When GdAl (space group Pbcm) is calculated with DFT-PBEsol, the resistivity at 300 K (a) is 290 μΩ cm, the resistivity at 300 K (b) is 130 μΩ cm and the resistivity at 300 K (c) is 63 μΩ cm.

We ran DFT-PBEsol on the europium gold germanide EuAuGe (space group Imm2) and found that its resistivity at 300 K (a) is 32 μΩ cm, its resistivity at 300 K (b) is 42 μΩ cm and its resistivity at 300 K (c) is 49 μΩ cm.

When the calcium gallium germanide CaGaGe (space group P6_3/mmc) is calculated with DFT-r2SCAN, the resistivity at 300 K (a) is 140 μΩ cm and the resistivity at 300 K (c) is 76 μΩ cm.

We ran DFT-PBEsol on the manganese chromium selenide Mn3CrSe8 (space group R-3m) and found that its resistivity at 300 K (a) is 89 μΩ cm and its resistivity at 300 K (c) is 380 μΩ cm.

We ran PBEsol+SOC on the hafnium gallium carbide Hf2GaC (space group P6_3/mmc) and found that its resistivity at 300 K (a) is 13 μΩ cm and its resistivity at 300 K (c) is 79 μΩ cm.

When Ho2AlSi2 (space group Immm) is calculated with DFT-r2SCAN, the resistivity at 300 K (a) is 29 μΩ cm, the resistivity at 300 K (b) is 16 μΩ cm and the resistivity at 300 K (c) is 39 μΩ cm.

We ran DFT-r2SCAN on the zirconium aluminum carbide Zr5Al2C3 (space group R-3m) and found that its resistivity at 300 K (a) is 21 μΩ cm and its resistivity at 300 K (c) is 160 μΩ cm.

We ran DFT-PBEsol on the zirconium iron germanide ZrFe6Ge6 (space group P6/mmm) and found that its resistivity at 300 K (a) is 150 μΩ cm and its resistivity at 300 K (c) is 120 μΩ cm.

When NiPt3 intermetallic (space group Cmmm) is calculated with DFT-PBEsol, the resistivity at 300 K (a) is 7.1 μΩ cm, the resistivity at 300 K (b) is 8.1 μΩ cm and the resistivity at 300 K (c) is 6.5 μΩ cm.

We ran PBEsol+SOC on La2IrPt3Al4 intermetallic (space group P-4m2) and found that its resistivity at 300 K (a) is 42 μΩ cm and its resistivity at 300 K (c) is 110 μΩ cm.

When NiAs-type PtBi (space group P63/mmc) is calculated with PBEsol+SOC, the resistivity at 300 K (a) is 14 μΩ cm and the resistivity at 300 K (c) is 20 μΩ cm.

We ran DFT-PBEsol on the manganese gallium germanide MnGaGe (space group P4/nmm) and found that its resistivity at 300 K (a) is 100 μΩ cm and its resistivity at 300 K (c) is 68 μΩ cm.